| Compound | Symmetry | Functional | Hull distance [meV per atom] | Cohesive energy per atom [eV per atom] | N(EF) [per eV per atom] | Band value of the electronic specific heat coefficient [mJ/(mol K²)] | Mass per unit volume [g/cm^3] |
|---|---|---|---|---|---|---|---|
| NbMo2B4 | Immm, orthorhombic | r2SCAN | 9 | 6.68 | 0.34 | 5.67 | 7.92 |
| Zr5Mn4Cu | P4/mmm, tetragonal | r2SCAN | 103 | 4.56 | 0.76 | 18.0 | 6.57 |